Computed values

K2MgI4 [Cmmm, No. 65] | PET-OMAD-S+D3(BJ) (machine-learned potential) | conventional cell volume: 580.5 Å³ | number of atoms in the cell: 14
Zr3Pt [Cmcm, No. 63] | r²SCAN | conventional cell volume: 341.4 Å³ | number of atoms in the cell: 16 | volume per atom: 21.34 Å³